Simulation summary

Q: What does DFT-HSE06 give for Mg2Hg2SeTe3 (Pm, #6)?
A: The unit cell volume is 262.1 Å³ and the number of formula units Z is 1.

Q: What does SevenNet-l3i5 (machine-learned potential) give for Hf2CN (R-3m, #166)?
A: The unit cell volume (hexagonal axes, Z = 6) is 291.3 Å³ and the volume per atom is 12.14 Å³.

Task: estimate the MS1 result for Au3Cu5 (Cmmm, #65).
Answer: cell volume V 214.5 Å³ and number of formula units Z 2

Task: estimate the DFT-PBEsol result for Zr8N7 (C2/m, #12).
Answer: conventional cell volume 378.0 Å³ and number of atoms in the cell 30